Simulation summary

## AlN in F-43m
DFT (r2SCAN) results
total spin moment: 0.00 μB per formula unit

## O3 W1 in Fd-3m
DFT (r2SCAN) results
total spin moment: 0.00 μB per formula unit

## Mo7 S16 Ti1 in Cm
r²SCAN+D4 results
total spin moment: 0.00 μB per formula unit

## Hf1 Te6 Ti1 V1 in P3m1
rev-vdW-DF2 results
remark: another spin order may be lower
total spin moment: 1.21 μB per formula unit

## Co1 Ni4 Si3 Y2 in P-4m2
DFT (r2SCAN) results
remark: another spin order may be lower
total spin moment: 2.37 μB per formula unit

## Mn2Zn5 in C2/c
hybrid DFT (HSE06) results
remark: not the ground state
total spin moment: 8.03 μB per formula unit

## Al1 Fe1 La2 O6 in P4/mmm
LAK results
remark: another spin order may be lower
total spin moment: 5.0 μB per formula unit

## Fe6 In1 Pb5 in Imm2
DFT (r2SCAN) results
remark: another spin order may be lower
total spin moment: 15.87 μB per formula unit

## half-Heusler MnPtSn in F-43m
r²SCAN+rVV10 results
total spin moment: 3.99 μB per formula unit

## B1 Li5 O4 in Pmmn
r²SCAN+rVV10 results
total spin moment: 0.00 μB per formula unit

## Mn2 O6 Ti1 W1 in P21/c
r²SCAN+U results
total spin moment: 0.00 μB per formula unit

## BaMg2PdPt in I4mm
DFT (LDA) results
total spin moment: 0.00 μB per formula unit

## As2 Rh5 in R-3
r²SCAN+rVV10 results
total spin moment: 0.00 μB per formula unit

## Se2 W1 in R3m
HSE06+D3 results
total spin moment: 0.00 μB per formula unit

## S4 Sn1 V1 in C2/m
rVV10 results
remark: another spin order may be lower
total spin moment: 0.70 μB per formula unit

## Ca1 Mg1 Sn1 in Pnma
DFT (PBE) results
total spin moment: 0.00 μB per formula unit

## Ni2 Pd4 Pt3 in Cmmm
DFT (r2SCAN) results
total spin moment: 4.52 μB per formula unit

## Cu1 Ni7 in Fm-3m
PBEsol+SOC results
total spin moment: 3.87 μB per formula unit

## Bi1 F4 in I41/amd
DFT (r2SCAN) results
total spin moment: 0.00 μB per formula unit

## Eu1 H3 Ni2 Pt3 in P6mm
DFT (r2SCAN) results
total spin moment: 6.34 μB per formula unit

## Sn1 Zr7 in I4/mmm
DFT (LDA) results
total spin moment: 0.00 μB per formula unit

## Mo1 Re1 S4 in P-6m2
DFT (r2SCAN) results
remark: another spin order may be lower
total spin moment: 0.95 μB per formula unit

## Mg4 O5 V1 in I4/m
r²SCAN+U results
total spin moment: 0.00 μB per formula unit

## cubic spinel ZnIn2O4
hybrid DFT (HSE06) results
total spin moment: 0.00 μB per formula unit

## Cr1 Cs4 S4 in P-421c
DFT (PBE) results
total spin moment: 0.00 μB per formula unit

## CsKMnF5 in C2/m
PBE+U results
remark: another spin order may be lower
total spin moment: 4.0 μB per formula unit

## Cu2 Fe5 V1 in I4/mmm
DFT (PBEsol) results
remark: doubtful; another spin order may be lower
total spin moment: 10.32 μB per formula unit

## VTlF2 in R-3m
r²SCAN+D3(BJ)-ATM results
remark: other calculations of this phase find no net moment
total spin moment: 3.00 μB per formula unit

## CuTiF6 in Fm-3m
MS2 results
remark: another spin order may be lower
total spin moment: 1.00 μB per formula unit

## S5 Se1 Ta1 V2 in P3m1
r²SCAN+D3(BJ) results
remark: another spin order may be lower
total spin moment: 2.63 μB per formula unit

## Mo1 O4 Sr1 in P4/nbm
r²SCAN+rVV10 results
total spin moment: 0.00 μB per formula unit

## rock salt TiN
LAK results
total spin moment: 0.00 μB per formula unit